crystal, symmetry, case, functional, remark, result
Ag5(PO4)F2, Amm2, holes, r2SCAN + spin-orbit coupling, "The undoped crystal's own electrons and holes change the coefficient by 10 μV/K or more up to 10¹⁸ per cm³ at 300 K, up to 10¹⁹ at 600 K and up to 10²⁰ at 900 K, and the second set's often at heavier doping and lower temperature too. Those values, of which some even have their sign reversed, hang on the gap, and on giving electrons and holes the same relaxation time. r2SCAN usually makes a gap too narrow. HSE06 gives these bands a gap of 1.47 eV", 600 K Seebeck coefficient when doped to 1e+18 carriers per cubic centimeter -138 μV K⁻¹; 600 K Seebeck coefficient when doped to 1e+19 carriers per cubic centimeter 232 μV K⁻¹; 600 K Seebeck coefficient when doped to 1e+20 carriers per cubic centimeter 333 μV K⁻¹; 600 K Seebeck coefficient when doped to 1e+21 carriers per cubic centimeter 141 μV K⁻¹
CdSe2O5, No. 15, hole transport, HSE06 + spin-orbit coupling, -, 600 K Seebeck coefficient when doped to 1e+18 carriers per cubic centimeter 767 μV K⁻¹; 600 K Seebeck coefficient when doped to 1e+19 carriers per cubic centimeter 569 μV K⁻¹; 600 K Seebeck coefficient when doped to 1e+20 carriers per cubic centimeter 371 μV K⁻¹; 600 K Seebeck coefficient when doped to 1e+21 carriers per cubic centimeter 178 μV K⁻¹
CoP2, P21/c, holes, HSE06 + spin-orbit coupling, -, 600 K Seebeck coefficient when doped to 1e+18 carriers per cubic centimeter 615 μV K⁻¹; 600 K Seebeck coefficient when doped to 1e+19 carriers per cubic centimeter 428 μV K⁻¹; 600 K Seebeck coefficient when doped to 1e+20 carriers per cubic centimeter 246 μV K⁻¹; 600 K Seebeck coefficient when doped to 1e+21 carriers per cubic centimeter 102 μV K⁻¹
yttrium(III) bromide, No. 148, conduction electrons, r2SCAN + spin-orbit coupling, -, 600 K Seebeck coefficient when doped to 1e+18 carriers per cubic centimeter -786 μV K⁻¹; 600 K Seebeck coefficient when doped to 1e+19 carriers per cubic centimeter -588 μV K⁻¹; 600 K Seebeck coefficient when doped to 1e+20 carriers per cubic centimeter -389 μV K⁻¹; 600 K Seebeck coefficient when doped to 1e+21 carriers per cubic centimeter -191 μV K⁻¹
Ag5PS4Cl2, Amm2, electrons, HSE06 + spin-orbit coupling, -, 600 K Seebeck coefficient when doped to 1e+18 carriers per cubic centimeter -414 μV K⁻¹; 600 K Seebeck coefficient when doped to 1e+19 carriers per cubic centimeter -223 μV K⁻¹; 600 K Seebeck coefficient when doped to 1e+20 carriers per cubic centimeter -76 μV K⁻¹
LiMgVO4, Cmcm, electrons, HSE06 + spin-orbit coupling, -, 600 K Seebeck coefficient when doped to 1e+18 carriers per cubic centimeter -809 μV K⁻¹; 600 K Seebeck coefficient when doped to 1e+19 carriers per cubic centimeter -611 μV K⁻¹; 600 K Seebeck coefficient when doped to 1e+20 carriers per cubic centimeter -414 μV K⁻¹; 600 K Seebeck coefficient when doped to 1e+21 carriers per cubic centimeter -226 μV K⁻¹
indium antimonate, No. 14, conduction electrons, r2SCAN + spin-orbit coupling, -, 600 K Seebeck coefficient when doped to 1e+18 carriers per cubic centimeter -400 μV K⁻¹; 600 K Seebeck coefficient when doped to 1e+19 carriers per cubic centimeter -210 μV K⁻¹; 600 K Seebeck coefficient when doped to 1e+20 carriers per cubic centimeter -69 μV K⁻¹
potassium fluorohafnate, No. 15, hole transport, HSE06 + spin-orbit coupling, "The holes are so heavy that they may hop rather than move in bands, which the calculation assumes", 600 K Seebeck coefficient when doped to 1e+18 carriers per cubic centimeter 821 μV K⁻¹; 600 K Seebeck coefficient when doped to 1e+19 carriers per cubic centimeter 622 μV K⁻¹; 600 K Seebeck coefficient when doped to 1e+20 carriers per cubic centimeter 424 μV K⁻¹; 600 K Seebeck coefficient when doped to 1e+21 carriers per cubic centimeter 221 μV K⁻¹
Cu2ZnSiTe2S2, No. 5, hole transport, r2SCAN + spin-orbit coupling, "The undoped crystal's own electrons and holes change the coefficient by 10 μV/K or more up to 10¹⁸ per cm³ at 900 K, and the second set's often at heavier doping and lower temperature too. Those values hang on the gap, and on giving electrons and holes the same relaxation time. r2SCAN usually makes a gap too narrow. HSE06 gives these bands a gap of 1.66 eV", 600 K Seebeck coefficient when doped to 1e+18 carriers per cubic centimeter 668 μV K⁻¹; 600 K Seebeck coefficient when doped to 1e+19 carriers per cubic centimeter 471 μV K⁻¹; 600 K Seebeck coefficient when doped to 1e+20 carriers per cubic centimeter 288 μV K⁻¹; 600 K Seebeck coefficient when doped to 1e+21 carriers per cubic centimeter 139 μV K⁻¹
Y2VO4(AsO4), No. 119, conduction electrons, r2SCAN + spin-orbit coupling, -, 600 K Seebeck coefficient when doped to 1e+18 carriers per cubic centimeter -693 μV K⁻¹; 600 K Seebeck coefficient when doped to 1e+19 carriers per cubic centimeter -495 μV K⁻¹; 600 K Seebeck coefficient when doped to 1e+20 carriers per cubic centimeter -300 μV K⁻¹; 600 K Seebeck coefficient when doped to 1e+21 carriers per cubic centimeter -125 μV K⁻¹
InTa(PO4)2, No. 12, hole transport, HSE06 + spin-orbit coupling, -, 600 K Seebeck coefficient when doped to 1e+18 carriers per cubic centimeter 787 μV K⁻¹; 600 K Seebeck coefficient when doped to 1e+19 carriers per cubic centimeter 588 μV K⁻¹; 600 K Seebeck coefficient when doped to 1e+20 carriers per cubic centimeter 390 μV K⁻¹; 600 K Seebeck coefficient when doped to 1e+21 carriers per cubic centimeter 190 μV K⁻¹
Ba3SrSb2O9, No. 2, hole transport, r2SCAN + spin-orbit coupling, "The holes are so heavy that they may hop rather than move in bands, which the calculation assumes", 600 K Seebeck coefficient when doped to 1e+18 carriers per cubic centimeter 788 μV K⁻¹; 600 K Seebeck coefficient when doped to 1e+19 carriers per cubic centimeter 589 μV K⁻¹; 600 K Seebeck coefficient when doped to 1e+20 carriers per cubic centimeter 391 μV K⁻¹; 600 K Seebeck coefficient when doped to 1e+21 carriers per cubic centimeter 193 μV K⁻¹